{"compound": "trigonal RuAl5", "space_group": "P-3m1", "method": "PET-OMat-S (machine-learned potential)", "shear modulus (Hill average) [GPa]": 37.31, "Young's modulus (Hill average) [GPa]": 99.36, "elastic constant C11 [GPa]": 149.2, "elastic constant C12 [GPa]": 66.09, "elastic constant C13 [GPa]": 72.78, "elastic constant C33 [GPa]": 164.5}
{"compound": "hexagonal ScPt2Ga", "space_group": "P63/mmc", "method": "PET-MAD-S 1.6 (machine-learned potential)", "shear modulus (Hill average) [GPa]": 58.47, "Young's modulus (Hill average) [GPa]": 155.3, "elastic constant C11 [GPa]": 249.2, "elastic constant C12 [GPa]": 126.7, "elastic constant C13 [GPa]": 97.00, "elastic constant C33 [GPa]": 224.8}
{"compound": "orthorhombic Cu6BiAsTe8", "space_group": "Amm2", "method": "PET-OMAD-S (machine-learned potential)", "shear modulus (Hill average) [GPa]": 12.96, "Young's modulus (Hill average) [GPa]": 36.07, "highest zone-centre vibration of the computed cell [cm⁻¹]": 201.2, "energy of mixing from Cu3AsTe4 and Cu3BiTe4 in the I-42m structure [meV/atom]": 5.549, "Poisson's ratio (Hill average)": 0.391, "longitudinal speed of sound in a polycrystal [km/s]": 3.349}
{"compound": "AgTaWMo", "space_group": "Pm", "method": "PET-OMat-S (machine-learned potential)", "shear modulus (Hill average) [GPa]": 58.08, "Young's modulus (Hill average) [GPa]": 157.7, "Poisson's ratio (Hill average)": 0.358, "longitudinal speed of sound in a polycrystal [km/s]": 4.340, "transverse speed of sound in a polycrystal [km/s]": 2.042, "elastic Debye temperature [K]": 266.4}
{"compound": "tetragonal NbPd", "space_group": "P4/nmm", "method": "PET-MAD-S 1.6 (machine-learned potential)", "shear modulus (Hill average) [GPa]": 32.89, "Young's modulus (Hill average) [GPa]": 92.94, "elastic constant C11 [GPa]": 207.2, "elastic constant C12 [GPa]": 204.1, "elastic constant C13 [GPa]": 135.4, "elastic constant C33 [GPa]": 242.6}
{"compound": "tetragonal TiPtPdZn", "space_group": "I-4m2", "method": "PET-OMat-S (machine-learned potential)", "shear modulus (Hill average) [GPa]": 68.39, "Young's modulus (Hill average) [GPa]": 181.7, "elastic constant C11 [GPa]": 219.8, "elastic constant C12 [GPa]": 159.7, "elastic constant C13 [GPa]": 143.4, "elastic constant C33 [GPa]": 259.6}
{"compound": "tetragonal WPtCu", "space_group": "P4/nmm", "method": "PET-OMat-S (machine-learned potential)", "shear modulus (Hill average) [GPa]": 85.51, "Young's modulus (Hill average) [GPa]": 226.6, "elastic constant C11 [GPa]": 397.4, "elastic constant C12 [GPa]": 126.8, "elastic constant C13 [GPa]": 159.8, "elastic constant C33 [GPa]": 273.9}
{"compound": "In2SnS", "space_group": "I-42d", "method": "PBEsol", "shear modulus (Hill average) [GPa]": 16.03, "Young's modulus (Hill average) [GPa]": 42.71, "elastic constant C11 [GPa]": 53.10, "elastic constant C12 [GPa]": 37.48, "elastic constant C13 [GPa]": 35.46, "elastic constant C33 [GPa]": 58.47}